Computed values

With r²SCAN+rVV10, we obtain for LiP2RbSi in No. 67 a unit cell volume of 452.0 Å³ and a number of formula units Z of 4. With r2SCAN, we obtain for Ca2Zn5Sn in Cmcm a cell volume V of 653.4 Å³, a number of atoms in the cell of 32 and a volume per atom of 20.42 Å³. With vdW-DF-cx, we obtain for Mg2ZnO3 in Immm a unit cell volume (Z = 2) of 127.0 Å³ and a volume per atom of 10.58 Å³. With PBEsol, we obtain for CsF5Po in No. 99 a conventional cell volume of 167.0 Å³, a number of atoms in the cell of 7 and a volume per atom of 23.86 Å³.